| formula | symmetry | method | result |
|---|---|---|---|
| AgAu3Zn5 | P63/mcm | r2SCAN meta-GGA | zz component of the Ag electric-field-gradient tensor in its principal axis system -5.66 ×10²¹ V/m²; η of the EFG at Ag 0.00 |
| Mn4Ga2CN | P-3m1 | r2SCAN meta-GGA | zz component of the Ga electric-field-gradient tensor in its principal axis system -9.37 ×10²¹ V/m²; η of the EFG at Ga 0.00; size of the Ga NMR quadrupolar coupling C_Q 38.7 MHz; maximum gallium nuclear quadrupole resonance (NQR) frequency 19.4 MHz; zz component of the C electric-field-gradient tensor in its principal axis system 0.47 ×10²¹ V/m²; η of the EFG at C 0.00 |
| Cs4Rb2Zn2O5 | C2/m | r2SCAN meta-GGA | zz component of the Rb electric-field-gradient tensor in its principal axis system -4.20 ×10²¹ V/m²; η of the EFG at Rb 0.51; size of the Rb NMR quadrupolar coupling C_Q 13.6 MHz; maximum rubidium nuclear quadrupole resonance (NQR) frequency 7.07 MHz; zz component of the Zn electric-field-gradient tensor in its principal axis system 19.9 ×10²¹ V/m²; η of the EFG at Zn 0.22 |
| Ba2Sn2Sb2As | C2/m | r²SCAN+rVV10 | zz component of the Sb electric-field-gradient tensor in its principal axis system -21.4 ×10²¹ V/m²; η of the EFG at Sb 0.35; size of the Sb NMR quadrupolar coupling C_Q 281 MHz; maximum antimony nuclear quadrupole resonance (NQR) frequency 82.4 MHz; zz component of the As electric-field-gradient tensor in its principal axis system 26.4 ×10²¹ V/m²; η of the EFG at As 0.14 |
| SrMgZn | P21/c | r2SCAN meta-GGA | zz component of the Sr electric-field-gradient tensor in its principal axis system -3.22 ×10²¹ V/m²; η of the EFG at Sr 0.76; size of the Sr NMR quadrupolar coupling C_Q 23.7 MHz; maximum strontium nuclear quadrupole resonance (NQR) frequency 3.76 MHz; zz component of the Mg electric-field-gradient tensor in its principal axis system -1.11 ×10²¹ V/m²; η of the EFG at Mg 0.86 |
| MgAu2 | Cmcm | r2SCAN meta-GGA | zz component of the Mg electric-field-gradient tensor in its principal axis system -0.18 ×10²¹ V/m²; η of the EFG at Mg 0.34; size of the Mg NMR quadrupolar coupling C_Q 0.875 MHz; maximum magnesium nuclear quadrupole resonance (NQR) frequency 0.257 MHz |
| NdNi4B | P6/mmm | r2SCAN meta-GGA | zz component of the B electric-field-gradient tensor in its principal axis system -0.46 ×10²¹ V/m²; η of the EFG at B 0.00; size of the B NMR quadrupolar coupling C_Q 0.450 MHz; maximum boron nuclear quadrupole resonance (NQR) frequency 0.225 MHz |
| SrCuMnTe3 | Cmcm | r²SCAN+rVV10 | zz component of the Sr electric-field-gradient tensor in its principal axis system 1.14 ×10²¹ V/m²; η of the EFG at Sr 0.70; size of the Sr NMR quadrupolar coupling C_Q 8.42 MHz; maximum strontium nuclear quadrupole resonance (NQR) frequency 1.35 MHz; zz component of the Cu electric-field-gradient tensor in its principal axis system 0.33 ×10²¹ V/m²; η of the EFG at Cu 0.86 |
| CoF2 | Pa-3 | r²SCAN+U | zz component of the Co electric-field-gradient tensor in its principal axis system 8.51 ×10²¹ V/m²; η of the EFG at Co 0.04; size of the Co NMR quadrupolar coupling C_Q 86.4 MHz; maximum cobalt nuclear quadrupole resonance (NQR) frequency 18.5 MHz; zz component of the F electric-field-gradient tensor in its principal axis system -8.02 ×10²¹ V/m²; η of the EFG at F 0.02 |
| SrIrPdIn2 | P4/nmm | r2SCAN meta-GGA | zz component of the Sr electric-field-gradient tensor in its principal axis system 2.76 ×10²¹ V/m²; η of the EFG at Sr 0.00; size of the Sr NMR quadrupolar coupling C_Q 20.4 MHz; maximum strontium nuclear quadrupole resonance (NQR) frequency 3.39 MHz; zz component of the Pd electric-field-gradient tensor in its principal axis system 5.63 ×10²¹ V/m²; η of the EFG at Pd 0.00 |
| LaRhPd2Ga4 | R-3m | r2SCAN meta-GGA | zz component of the La electric-field-gradient tensor in its principal axis system 6.09 ×10²¹ V/m²; η of the EFG at La 0.00; size of the La NMR quadrupolar coupling C_Q 30.3 MHz; maximum lanthanum nuclear quadrupole resonance (NQR) frequency 6.50 MHz; zz component of the Pd electric-field-gradient tensor in its principal axis system -1.49 ×10²¹ V/m²; η of the EFG at Pd 0.00 |
| WCo2Ni | I4/mmm | r2SCAN meta-GGA | zz component of the W electric-field-gradient tensor in its principal axis system 2.90 ×10²¹ V/m²; η of the EFG at W 0.00; zz component of the Co electric-field-gradient tensor in its principal axis system 0.60 ×10²¹ V/m²; η of the EFG at Co 0.00; size of the Co NMR quadrupolar coupling C_Q 6.08 MHz; maximum cobalt nuclear quadrupole resonance (NQR) frequency 1.30 MHz |
| VCuZnAl | P4mm | r2SCAN meta-GGA | zz component of the Al electric-field-gradient tensor in its principal axis system -1.01 ×10²¹ V/m²; η of the EFG at Al 0.00; size of the Al NMR quadrupolar coupling C_Q 3.57 MHz; maximum aluminum nuclear quadrupole resonance (NQR) frequency 1.07 MHz |
| MgMn3I8 | R-3m | r²SCAN+U+rVV10 | zz component of the Mg electric-field-gradient tensor in its principal axis system 0.00 ×10²¹ V/m²; zz component of the Mn electric-field-gradient tensor in its principal axis system -0.039 ×10²¹ V/m²; size of the Mn NMR quadrupolar coupling C_Q 0.315 MHz; maximum manganese nuclear quadrupole resonance (NQR) frequency 0.093 MHz |
| CsAgTcF6 | P-31c | r2SCAN meta-GGA | zz component of the Cs electric-field-gradient tensor in its principal axis system -4.19 ×10²¹ V/m²; η of the EFG at Cs 0.00; size of the Cs NMR quadrupolar coupling C_Q 0.347 MHz; maximum cesium nuclear quadrupole resonance (NQR) frequency 0.074 MHz; zz component of the Ag electric-field-gradient tensor in its principal axis system 4.93 ×10²¹ V/m²; η of the EFG at Ag 0.00 |
| Ba2ZrSnO6 | Fm-3m | r2SCAN meta-GGA | zz component of the Ba electric-field-gradient tensor in its principal axis system 0.00 ×10²¹ V/m²; zz component of the Zr electric-field-gradient tensor in its principal axis system 0.00 ×10²¹ V/m²; zz component of the Sn electric-field-gradient tensor in its principal axis system 0.00 ×10²¹ V/m²; zz component of the O electric-field-gradient tensor in its principal axis system 4.83 ×10²¹ V/m²; η of the EFG at O 0.00; size of the O NMR quadrupolar coupling C_Q 2.99 MHz |